First-principles data

At the MS-B86bl level, strontium iridium oxide (SrIr₂O₆) [P-31m, #162] shows a conventional cell volume of 130.5 Å³ and a number of atoms in the cell of 9. According to PBE, cadmium hafnium lead oxide (Cd₂HfPbO₆) [I4/m, #87] has a volume of the conventional unit cell (Z = 2) of 273.7 Å³ and a volume per atom of 13.68 Å³. According to r2SCAN, Mg₂Fe₃Si₃N₈ [C2, #5] has a unit-cell volume of 341.4 Å³, a number of atoms in the cell of 32 and a volume per atom of 10.67 Å³. According to HSE06, silver gallium germanide (AgGa₂Ge) [P4/mmm, #123] has a unit cell volume of 73.44 Å³, a number of atoms in the cell of 4 and a volume per atom of 18.36 Å³. According to Stillinger-Weber (force field), Cd5S2Te3 [Imm2] has a unit cell volume of 600.8 Å³ and a number of atoms in the cell of 20. According to PET-MAD-S 1.6 (machine-learned potential), rocksalt SnAs has a unit cell volume of 191.2 Å³ and a number of formula units Z of 4. At the r2SCAN level, lanthanum palladium aluminum silicide (La₂Pd₃AlSi₄) [P-4m2, #115] shows a volume of the unit cell (Z = 1) of 184.9 Å³. At the PBEsol level, rubidium copper iron telluride (RbCuFeTe₂) [I-4m2, #119] (remark: not the ground state) shows a unit-cell volume of 259.4 Å³, a number of atoms in the cell of 10 and a volume per atom of 25.94 Å³.